DFT results

r2SCAN+U+rVV10 run on LiTl3Co2Cl8 in P-3m1 finished: mean Bader atomic volume of lithium = 3.6 Å³, mean Bader atomic volume of thallium = 31.5 Å³, mean Bader atomic volume of cobalt = 12.4 Å³, mean Bader atomic volume of chlorine = 30.5 Å³
r²SCAN run on Sn2Ti3ScN2 in P3m1, trigonal finished: mean Bader atomic volume of scandium = 10.5 Å³, mean Bader atomic volume of titanium = 10.2 Å³, mean Bader atomic volume of tin = 26.8 Å³, mean Bader atomic volume of nitrogen = 12.8 Å³